According to r2SCAN, the (100) surface of LaMnSiN [P4/nmm] (ending in LaMnSiN over LaMnSiN) has a moment within spheres of topmost atoms (Mn) of 3.54 μB.
According to HSE06+SOC, Cu$_{4}$Mo$_{5}$O$_{17}$ [P$\bar{1}$, No. 2] (remark: The electrons are so heavy that they may hop rather than move in bands, which the calculation assumes) has a undoped Seebeck coefficient with scattering by density of states (900 K) of -175 μV/K.
At the r2SCAN level, BaPd$_{2}$AuP [P4/nmm, No. 129] shows a colour CIELAB (L*) of 75, a colour CIELAB (a*) of -1, a colour CIELAB (b*) of 7 and a colour CIELAB (C*) of 8.
At the r2SCAN level, Zr$_{2}$TiAl$_{3}$ [R$\bar{3}$m, No. 166] shows a density of 4.69 g/cm³, an energy above competing phases of 10 meV/atom, a cohesive energy of 4.97 eV/atom and a states at Fermi level of 0.73 per eV per atom.
According to HSE06, Cu$_\text{Fe}$ in Y$_{2}$FeZnC [P4/mmm, No. 123] (substituted fraction x = 1/6) has a density of states within about 0.4 eV of the Fermi level of 0.363 states/eV per atom.
At the HSE06 level, CaMn$_{2}$PuO$_{6}$ [R3, No. 146] shows a calculated gap of one spin of 5.01 eV.
According to r2SCAN, a thin (001)-oriented layer of CaRhSn$_{2}$ (thickness ≈ 15 Å) (remark: doubtful) has a density of states within about 0.2 eV of the Fermi level of 0.421 states/eV per atom.
According to HSE06, MgCdZnWO$_{6}$ [R3, No. 146] has a calculated smallest direct gap of 4.441 eV.